DFT results

| Compound | Symmetry | Theory | Result |
|---|---|---|---|
| KLaS2 | #166 | DFT (r2SCAN) | cell volume V (hexagonal axes, 12 atoms) 349.9 Å³ |
| NaTlBr2F2 | #166 | DFT (r2SCAN) | conventional cell volume (hexagonal axes, Z = 3) 375.5 Å³ |
| PbCd2Se3 | #156 | PET-OMAD-S (machine-learned potential) | unit cell volume (Z = 2) 374.9 Å³ |
| MgPt4ZnSb | P4/mmm | PET-OMat-S (machine-learned potential) | unit-cell volume (Z = 1) 120.7 Å³ |
| Mg3Y | #139 | r2SCAN+SOC | unit cell volume (16 atoms) 398.3 Å³ |
| AgCd2AlTe4 | #121 | DFT (LDA) | cell volume V (16 atoms) 493.9 Å³ |
| Cu2O | #224 | rigid-ion Morse (force field) | cell volume (6 atoms) 77.87 Å³ |
| Mg3ZnSe4 | P-43m | r2SCAN+rVV10 | conventional cell volume 201.0 Å³; number of formula units Z 1 |